DFT results

Compound & Space group & Functional & Remark & Result \\
\hline
LaCu3Co4O12 & Im-3 & r2SCAN+U & - & magnetic moment per formula unit 0.00 μB \\
KBaFe4As4 & Cmmm & PBE & - & net magnetic moment 0.00 μB/formula unit \\
C28H26O4N8S14 & P-1 & HSE06+D3 & - & total spin moment 0.00 μB per formula unit \\
YPtCu & Cmcm & r2SCAN & - & magnetic moment per formula unit 0.00 μB \\
Au2Ti & Cmcm & PBEsol & other calculations of this phase find no net moment & total magnetic moment per formula unit 0.68 μB \\
SrLu2ZrO6 & R3 & r2SCAN & - & net moment per formula unit 0.00 μB \\
hexagonal rhenium diboride & P6_3/mmc & r2SCAN & - & total magnetic moment 0.00 μB/formula unit \\
RuB3 & P-3m1 & r2SCAN & - & magnetic moment per formula unit 0.00 μB \\
TiCr2NbO8 & Cmmm & optB88-vdW & another spin order may be lower & total magnetic moment per formula unit 5.00 μ_B \\
AcPdGe & P-6m2 & r2SCAN & - & magnetic moment 0.00 μB per formula unit \\
Rb24La7ReSb16O48 & Cm & r2SCAN & the magnetic order is undecided & magnetic moment 4.00 μB per formula unit \\
double perovskite strontium yttrium tantalate & - & r2SCAN & - & total magnetic moment per formula unit 0.00 μ_B \\